wurtzite boron phosphide was studied in r²SCAN+D3(BJ), where its largest normal-mode wavenumber at the simulation cell's Brillouin-zone center equals 825.8 cm⁻¹.

A hydrogen interstitial defect in cubic magnesium telluride [No. 216] (at the allowed chemical potentials that minimize its formation energy) was studied in r²SCAN+rVV10 with HSE06 band edges, where its defect formation energy at mid-gap equals 1.96 eV.

V12Pt3Al [Pmmm] was studied in r2SCAN meta-GGA, where its N(E_F) with SOC equals 0.97 per eV per atom and its atomization energy per atom with SOC equals 5.11 eV/atom.

Within r2SCAN meta-GGA, monoclinic LaGeS3 [No. 14] is found to have a shear elastic modulus of 23 GPa and a Young modulus of 59 GPa.

Within r²SCAN, for the best-conducting or the mean polarisation, orthorhombic Y4C5 [No. 55] (remark: above a zero of ε1 at 1.51 eV that is too damped to count) is found to have a first plasmon energy E_p (best-conducting or mean polarisation) of 12.60 eV.

Sr5Sn2P6 [Pbam] was studied in r²SCAN+rVV10 and r²SCAN, where its centre of the most intense infrared absorption band equals 209 cm⁻¹, its integrated intensity of the strongest infrared absorption band equals 952 km/mol, its total integrated IR intensity equals 5815 km/mol and its highest infrared-active longitudinal optical mode frequency equals 336 cm⁻¹.

the junction between Al0.8125Ga0.1875As0.0625Sb0.9375 and AlGaSb (Al content 12.5%), strained to GaSb (001) was studied in HSE06 + spin-orbit coupling, where its ΔE_c (Al0.125Ga0.875Sb relative to Al0.8125Ga0.1875As0.0625Sb0.9375) equals -0.368 eV, its ΔE_v (Al0.8125Ga0.1875As0.0625Sb0.9375 relative to Al0.125Ga0.875Sb) equals -0.348 eV, its calculated bandgap of Al0.8125Ga0.1875As0.0625Sb0.9375 equals 1.432 eV and its calculated bandgap of Al0.125Ga0.875Sb equals 0.716 eV.

orthorhombic Al3Ir2NiZrHf2 [No. 38] was studied in r2SCAN meta-GGA, where its interband imaginary permittivity ε″ at 0.5 eV equals 52, its interband imaginary permittivity ε″ at 0.75 eV equals 24, its interband imaginary permittivity ε″ at 1 eV equals 23, its interband imaginary permittivity ε″ at 1.25 eV equals 25, its interband imaginary permittivity ε″ at 1.5 eV equals 36 and its interband imaginary permittivity ε″ at 2 eV equals 20.

triclinic C14H15BrN2O [No. 2] was studied in r²SCAN+rVV10, where its average QTAIM atomic volume of C equals 9.4 Å3, its average QTAIM atomic volume of H equals 6.5 Å3, its average QTAIM atomic volume of O equals 18.4 Å3, its average QTAIM atomic volume of N equals 11.2 Å3 and its average QTAIM atomic volume of Br equals 33.5 Å3.

Within r2SCAN meta-GGA, trigonal Pt2PaLaGe2 [No. 164] is found to have a DOS at E_F of 0.35 per eV per atom.

tetragonal CrMo14V [No. 123] was studied in r2SCAN meta-GGA, where its interband imaginary permittivity ε″ at 3 eV equals 24 and its interband imaginary permittivity ε″ at 5 eV equals 18.

Interstitial O in Cu2InGaTe2Se2 [C2] was studied in r²SCAN+rVV10, against HSE06's band edges, where its acceptor CTL w.r.t. VBM equals 0.35 eV and its depth ΔE of the deepest defect level from the closer of E_c and E_v equals 0.35 eV.

TlNpSbO6 [Imma] was studied in r²SCAN shifted to the HSE06 gap, where its refractive index at 589 nm for light polarized along a equals 2.12, its refractive index n_b at 589 nm equals 2.16 and its RI at 589 nm (along c) equals 2.12.

Within r²SCAN+rVV10, BaSn3Sb2 [C2/m] is found to have a V/N of 31.9 Å3/atom.

Within r2SCAN meta-GGA, rhombohedral Al7Pd2Hf3 [No. 166] is found to have a reflectivity (450 nm) of 53 %, a reflectivity (550 nm) of 55 %, a reflectivity (633 nm) of 55 % and a reflectivity (650 nm) of 55 %.

Within r2SCAN meta-GGA, tetragonal Zn2Ir2NiCoTa2 [No. 115] is found to have a Zn quadrupolar coupling magnitude of 0.481 MHz and a highest Zn NQR frequency of 0.136 MHz.

Within r2SCAN meta-GGA, orthorhombic Ga2In2Mg5 [No. 64] is found to have a Ga quadrupolar coupling magnitude of 5.61 MHz and a highest Ga NQR frequency of 2.84 MHz.

trigonal DySrCsBr6 [No. 163] was studied in r²SCAN+rVV10 (remark: 4f levels left out), where its hull distance equals 53 meV atom⁻¹ and its ρ equals 3.84 g/cm3.

Within r²SCAN with HSE06 band edges, antisite magnesium on the zinc sublattice in monoclinic ZnMg5O6 [No. 12] (at the allowed chemical potentials that minimize its formation energy) (remark: Its formation energy is below zero at every Fermi level, so either the crystal takes up this defect in bulk, or a competing phase that would limit it isn't listed) is found to have a formation energy E_f of the defect with charge 0 for a Fermi level at the top of the valence band of -0.27 eV.

DyAg2In [Fm-3m] was studied in rMS-RPBEl, where its electronic density of states near the Fermi level (within about 0.2 eV) equals 2.208 states/eV per atom, its mean Fermi velocity ⟨v_F⟩ equals 1.467 10⁵ m/s, its spin polarisation of the electronic states near the Fermi level equals -81.96 % and its maximum atom-resolved spin moment equals 4.585 μ_B.

Within r²SCAN with HSE06 band edges, Sn vacancy in MgSn2O3 [Pnma] (site 4c at 0.36 0.25 0.83, in the growth that favours it most) is found to have a formation energy E_f of the defect with charge 0 for a Fermi level at the top of the valence band of 2.23 eV, a formation energy E_f of the defect with charge -1 for a Fermi level at the top of the valence band of 2.27 eV and a formation energy E_f of the defect with charge -2 for a Fermi level at the top of the valence band of 2.42 eV.

Within r²SCAN + spin-orbit coupling, valence-band holes in orthorhombic As2SO6 [No. 18] is found to have a max. power factor/τ (T = 300 K) of 5.8 ×10¹⁰ W/(m K² s), a max. power factor/τ (T = 600 K) of 16 ×10¹⁰ W/(m K² s) and a max. power factor/τ (T = 900 K) of 23 ×10¹⁰ W/(m K² s).

Within G0W0+BSE, orthorhombic SnZrLi8O8 [No. 38] is found to have a binding energy E_bind of the lowest momentum-direct exciton of 1.375 eV, a lowest bright exciton energy of 5.061 eV and a refractive index n at 589 nm with electron-hole interaction of 1.754.

orthorhombic indium niobate [No. 30] was studied in r2SCAN meta-GGA, where its bulk modulus K equals 166 GPa. Experiment gives InNbO4 (wolframite, P2/c) a bulk modulus of 179 GPa.

Within MEAM (force field), tetragonal Ni4Fe [No. 87] is found to have a bulk modulus K of 181 GPa.

Within DFT (PBEsol), orthorhombic Ti2N2O [No. 36] is found to have a Voigt–Reuss–Hill shear modulus of 28.01 GPa, an E_Hill of 77.10 GPa, a polycrystalline Poisson's ratio ν (Hill average) of 0.377, a longitudinal sound speed in the polycrystalline material of 7.040 km s⁻¹, an isotropic aggregate V_S of 3.133 km s⁻¹ and a Debye characteristic temperature from elastic data of 415.4 K.

Within r²SCAN+rVV10, rhombohedral Ca2TlNaBr6 [No. 146] is found to have a valence-band hole effective mass within the ab plane of 3.3 m_e and a hole effective mass along the c axis of 5.0 m_e.

trigonal GaNiKF6 [No. 149] (uud state) was studied in HSE06 hybrid DFT, where its maximum atom-resolved spin moment equals 1.788 μ_B.

hexagonal WHf2B6 [No. 191] was studied in r2SCAN meta-GGA, where its average Hf Bader charge equals 1.69 e, its average W Bader charge equals 1.00 e and its average B Bader charge equals -0.73 e.

A copper–sulfur defect pair (Cu(i)–S(O)) in alpha-quartz silica was studied in PBE0 (remark: the host may rearrange around S_O–Cu_i(-1)), where its (+1/-1) charge transition level above the VBM equals 6.19 eV.

Within r²SCAN+U, monoclinic W2ZnBa3O9 [No. 5] is found to have a b-axis hole mass m_h,b of 2.7 m_e, a hole effective mass at 21° from [10−1] of 4.8 m_e and a m*_h (∥ [101]) of 5.4 m_e.

tetragonal W7Ta [No. 139] was studied in HSE06 hybrid DFT, where its calculated E_gap equals 0.00 eV.